Task: estimate the r2SCAN meta-GGA result for hexagonal Cu3 Mo1 (P63/mmc, #194).
Answer: unit cell volume 101.0 Å³ and number of atoms in the cell 8

Task: estimate the DFT-LDA result for WC-type niobium nitride.
Answer: unit cell volume (2 atoms) 20.76 Å³ and volume per atom 10.38 Å³